First-principles data

| formula | space group | functional | remark | result |
|---|---|---|---|---|
| rock-salt MnTe | Fm-3m | DFT-r2SCAN | not the ground state | conventional cell volume 202.6 Å³; number of formula units Z 4 |
| BF$_5$In$_2$ | P$\bar{1}$ | DFT-r2SCAN | - | unit cell volume (16 atoms) 283.8 Å³ |
| AgAu$_2$Cu$_2$Sn$_2$ | C2/m | DFT-r2SCAN | - | volume of the unit cell 255.8 Å³; number of atoms in the cell 14 |
| Cu$_2$GeO$_5$ | P1 | DFT-r2SCAN | - | unit-cell volume 797.0 Å³; number of formula units Z 9 |
| Heusler ScPd2Al | Fm-3m | PET-OMAD-S (machine-learned potential) | - | cell volume 250.6 Å³; number of atoms in the cell 16 |
| BaSe$_4$SnZn | Fdd2 | DFT-r2SCAN | - | cell volume (224 atoms) 6859 Å³ |
| Cd2AsBr | R3m | PET-OMat-S+D3(BJ) (machine-learned potential) | - | unit cell volume (hexagonal axes) 370.7 Å³; number of atoms in the cell 12 |
| MgAgAs | Pnma | r2SCAN+rVV10 | - | unit cell volume (12 atoms) 231.5 Å³ |
| IrSi2 | Cmce | DFT-r2SCAN | - | volume of the conventional unit cell (Z = 8) 352.1 Å³ |
| CdLaLiSb$_2$ | P3m1 | DFT-r2SCAN | - | volume of the unit cell (Z = 1) 144.3 Å³ |
| Ti2Nb2C3N | R-3m | DFT-r2SCAN | - | volume of the unit cell (hexagonal axes) 253.4 Å³; number of atoms in the cell 24 |
| BeHoSi | P6$_3$/mmc | DFT-r2SCAN | - | cell volume 206.3 Å³; number of atoms in the cell 12 |